DFT results

Compound	Symmetry	Method	Volume of the unit cell [Å³]	Number of atoms in the cell	Volume per atom [Å³]
Ag₅MgP	P4/mmm, no. 123	DFT-PBEsol	121.5	7	17.36